## palmierite-type Ba₃O₈V₂, electron carriers
HSE06+SOC results
thermopower at 900 K for a doping level of 1e+18 cm⁻³: -788 uV/K
thermopower at 900 K for a doping level of 1e+19 cm⁻³: -590 uV/K
thermopower at 900 K for a doping level of 1e+20 cm⁻³: -392 uV/K
thermopower at 900 K for a doping level of 1e+21 cm⁻³: -195 uV/K

## Al₃C₃Hf₄W₂ (C2/c)
r2SCAN meta-GGA results
D(EF) with spin-orbit interaction: 0.29 per eV per atom
atomization energy per atom with SOC: 6.68 eV/atom

## Hf2MnFe3 (R-3m), (0001) surface, ending in half a plane of Hf over Mn
r2SCAN meta-GGA results
electron work function: 4.04 eV

## Cd3HgGe2Te8 (C2)
AM05 results
remark: doubtful
harmonic average of the effective mass of holes over crystal directions: 0.306 mₑ

## In₂Te (C2/m)
DFT (PBEsol) results
remark: without LO-TO splitting
highest phonon wavenumber at q = 0 (without LO–TO splitting): 112 1/cm

## Al₂Au₃Ti (P6₃/mmc)
r2SCAN meta-GGA results
Ti spin moment magnitude (with SOC): 0.85 μB

## In₆O₁₂Te (R3̄), V(Te)
r2SCAN with HSE06 band edges results
remark: further charges may be stable
zero-phonon line energy E_ZPL for capture of an electron by the defect with charge +4: 1.83 eV
reorganisation energy λ for electron capture by a centre of charge +4: 0.97 eV
mean phonon energy Eph for capture of an electron by the +4 charge state: 68 meV
classical CC-diagram barrier to nonradiative electron trapping by a defect of charge +4: 0.19 eV
free-to-bound emission peak (radiative electron capture, initial q = +4): 0.86 eV
full width at half maximum of the emission band at 300 K for electron capture at charge +4: 0.65 eV

## chalcopyrite As₂CdGe, V(Ge), in the growth environment that most promotes this defect
r2SCAN+rVV10 with HSE06 band edges results
midgap formation energy: 1.64 eV

## crystalline W₃TiN₄/hafnium silicate
r2SCAN meta-GGA results
remark: a learned potential made the glass; this method failed its lab check
effective gate work function φm,eff: 4.984 eV

## AlCuRh₂ (P4/mmm)
TM results
ΔEf: -0.52 eV/atom

## Ca2CrF8 (P-1)
r2SCAN+SOC results
μ₀M_spin: 0.16 T

## NbMo5Ir2 (P-4m2)
MACE-MPA-0 (machine-learned potential) results
remark: without LO-TO splitting
highest phonon wavenumber at q = 0 (without LO–TO splitting): 213 1/cm